{"formula": "Sc3GaAl2N6", "sg": "P-3m1", "xc": "PET-OMAD-S (machine-learned potential)", "softest optical mode frequency at q = 0 (negative if unstable) [cm⁻¹]": 95.42, "average linear thermal expansion coefficient at 300 K [10⁻⁶/K]": 7.811, "heat-capacity-weighted average of the mode Grüneisen parameters at 300 K": 1.675, "isobaric heat capacity at 300 K [J/(mol K)]": 226.2, "S at 298.15 K [J/(mol K)]": 195.6}